First-principles data

When CaNi2Si2 (I4/mmm) is calculated with DFT (PBE), the unit cell volume is 154.7 Å³ and the number of atoms in the cell is 10.
When GaAl3Sb3As (Pmm2) is calculated with DFT-LDA, the unit cell volume is 213.6 Å³ and the number of formula units Z is 1.
We ran PET-MAD-S 1.6 (machine-learned potential) on WC-type NbN (P-6m2) and found that its unit cell volume is 21.92 Å³ and its number of atoms in the cell is 2.
When CaO2H2 (Pnma) is calculated with DFT (PBE), the unit cell volume is 219.0 Å³ and the number of formula units Z is 4.
When BeSiP2 (R32) is calculated with HSE06 hybrid DFT, the unit cell volume (hexagonal axes, 36 atoms) is 743.8 Å³ and the volume per atom is 20.66 Å³.
When cubic PbVO3 (Pm-3m) is calculated with DFT (PBE), the unit cell volume (Z = 1) is 59.15 Å³ and the volume per atom is 11.83 Å³.
When TiIrO4 (P21/c) is calculated with DFT (PBEsol), the unit cell volume is 115.2 Å³ and the number of formula units Z is 2.
We ran r2SCAN meta-GGA on GaAl2N3 (Imm2) and found that its unit cell volume (12 atoms) is 128.9 Å³ and its volume per atom is 10.74 Å³.
We ran r2SCAN meta-GGA on sillenite Bi12BO20 and found that its unit cell volume (Z = 2) is 1012 Å³ and its volume per atom is 15.34 Å³.
We ran r2SCAN meta-GGA on Co3Cd2B2 (Cmmm) and found that its unit cell volume (Z = 2) is 166.1 Å³ and its volume per atom is 11.86 Å³.
We ran r²SCAN+rVV10 on K2PtP2 (Cmcm) and found that its unit cell volume is 534.0 Å³ and its number of atoms in the cell is 20.
When NaAc2US6 (R3) is calculated with r²SCAN+rVV10, the unit cell volume (hexagonal axes) is 810.3 Å³, the number of formula units Z is 3 and the volume per atom is 27.01 Å³.
When WSb2 (Pa-3) is calculated with DFT (PBEsol), the unit cell volume is 291.0 Å³, the number of formula units Z is 4 and the volume per atom is 24.25 Å³.
We ran r2SCAN meta-GGA on V2CrMn (P4/mmm) and found that its unit cell volume (4 atoms) is 47.48 Å³.
When TiNbTa4 (F-43m) is calculated with MACE-MPA-0 (machine-learned potential), the unit cell volume (Z = 4) is 460.8 Å³.
We ran r2SCAN meta-GGA on Cu2CdSnSSe3 (Cm) and found that its unit cell volume is 379.0 Å³ and its number of atoms in the cell is 16.
We ran DFT (PBEsol) on delta-WN and found that its unit cell volume is 20.12 Å³, its number of atoms in the cell is 2 and its volume per atom is 10.06 Å³.
When Zr6CN5 (P-31m) is calculated with rSCAN, the unit cell volume (Z = 1) is 146.2 Å³.
We ran r2SCAN meta-GGA on Nb2SbO6F (Imma) and found that its unit cell volume (40 atoms) is 565.2 Å³.
When Ag3SeS (P-1) is calculated with r2SCAN meta-GGA, the unit cell volume (10 atoms) is 217.2 Å³.
When SrCaOsH6 (F-43m) is calculated with DFT (PBEsol), the unit cell volume (36 atoms) is 399.9 Å³.
We ran DFT (PBEsol) on TaCoNi (Cmcm) and found that its unit cell volume (12 atoms) is 151.3 Å³.
We ran r2SCAN meta-GGA on BeZrSiO5 (P21/c) and found that its unit cell volume is 323.5 Å³ and its number of atoms in the cell is 32.
When Fe3Si (Fm-3m) is calculated with r2SCAN meta-GGA, the unit cell volume is 177.1 Å³, the number of atoms in the cell is 16 and the volume per atom is 11.07 Å³.
When B2 LaCd is calculated with DFT (PBEsol), the unit cell volume is 57.77 Å³ and the number of formula units Z is 1.
When BaBiN3 (Pm-3m) is calculated with DFT (PBEsol), the unit cell volume is 82.73 Å³ and the number of atoms in the cell is 5.
We ran r2SCAN meta-GGA on Co2Zr2TaN5 (Cm) and found that its unit cell volume is 221.6 Å³ and its number of atoms in the cell is 20.
When scheelite-type CaCrO4 is calculated with r2SCAN meta-GGA, the unit cell volume is 295.4 Å³ and the number of atoms in the cell is 24.
We ran r²SCAN+U on Cu2Sc2Ge4O13 (P21/m) and found that its unit cell volume (42 atoms) is 525.8 Å³.
When KBe2Bi2 (I4/mmm) is calculated with r2SCAN meta-GGA, the unit cell volume (Z = 2) is 255.4 Å³.
When BaCoBi2 (Cmcm) is calculated with DFT (PBEsol), the unit cell volume is 440.7 Å³ and the number of formula units Z is 4.
We ran PET-OMat-S (machine-learned potential) on C15 HfZn2 and found that its unit cell volume (24 atoms) is 396.6 Å³.